Simulation summary

formula, case, method, remark, result
amorphous LaAlO3, "O vacancy, mean over sites", DFT-HSE06, this method missed its lab check; a learned potential made the glass; only 2 of 6 sites gave a value, vertical level above valence band (charge 0 to -1) 5.77 eV; vertical level below conduction band (charge 0 to -1) -0.47 eV
glassy Zr33.33O66.67 (at.%), "Cu on the Zr site, mean over sites", DFT-HSE06, this method missed its lab check; a learned potential made the glass, vertical level above valence band (charge -2 to -3) 4.93 eV; vertical level below conduction band (charge -2 to -3) 0.28 eV; vertical level above valence band (charge -3 to -2) 2.13 eV; vertical level below conduction band (charge -3 to -2) 3.07 eV
glassy Ta28.57O71.43 (at.%), "Lu on the Ta site, mean over sites", DFT-HSE06, this method missed its lab check; a learned potential made the glass; only 2 of 6 sites gave a value, vertical level above valence band (charge -1 to 0) -0.01 eV; vertical level below conduction band (charge -1 to 0) 4.87 eV
glassy Hf16.67Si16.67O66.67 (at.%), "Nb on the Hf site, mean over sites", DFT-HSE06, this method missed its lab check; a learned potential made the glass, vertical level above valence band (charge +1 to 0) 5.12 eV; vertical level below conduction band (charge +1 to 0) 0.82 eV; vertical level above valence band (charge 0 to +1) 2.45 eV; vertical level below conduction band (charge 0 to +1) 3.49 eV; vertical level above valence band (charge -1 to 0) 3.55 eV; vertical level below conduction band (charge -1 to 0) 2.38 eV
glassy Al28.57Mg14.29O57.14 (at.%), "Nb on the Al site, mean over sites", DFT-HSE06, this method missed its lab check; a learned potential made the glass; only 1 of 6 sites gave a value, vertical level above valence band (charge 0 to -1) 5.55 eV; vertical level below conduction band (charge 0 to -1) -0.48 eV
glassy Sr20Ti20O60 (at.%), "In on the Ti site, mean over sites", DFT-HSE06, this method missed its lab check; a learned potential made the glass; only 2 of 6 sites gave a value, vertical level above valence band (charge -1 to 0) 0.05 eV; vertical level below conduction band (charge -1 to 0) 4.85 eV; vertical level above valence band (charge -2 to -3) 4.28 eV; vertical level below conduction band (charge -2 to -3) 0.70 eV
glassy Hf18.18Si18.18N18.18O45.45 (at.%), "Ni on the Si site, mean over sites", DFT-HSE06, this method missed its lab check in oxides; a learned potential made the glass, vertical level above valence band (charge -1 to -2) 2.94 eV; vertical level below conduction band (charge -1 to -2) 1.46 eV; vertical level above valence band (charge -2 to -1) 0.70 eV; vertical level below conduction band (charge -2 to -1) 3.70 eV; vertical level above valence band (charge -3 to -2) 2.55 eV; vertical level below conduction band (charge -3 to -2) 1.84 eV
glassy Al40O60 (at.%), "Hf on the Al site, mean over sites", DFT-HSE06, this method missed its lab check; a learned potential made the glass, vertical level above valence band (charge 0 to +1) 3.31 eV; vertical level below conduction band (charge 0 to +1) 2.15 eV; vertical level above valence band (charge -1 to 0) 2.97 eV; vertical level below conduction band (charge -1 to 0) 2.49 eV
glassy Hf33.33O66.67 (at.%), "Ru on the Hf site, mean over sites", DFT-HSE06, this method missed its lab check; a learned potential made the glass, vertical level above valence band (charge 0 to -1) 3.69 eV; vertical level below conduction band (charge 0 to -1) 1.92 eV; vertical level above valence band (charge -1 to 0) 1.63 eV; vertical level below conduction band (charge -1 to 0) 3.98 eV; vertical level above valence band (charge -1 to -2) 4.54 eV; vertical level below conduction band (charge -1 to -2) 1.07 eV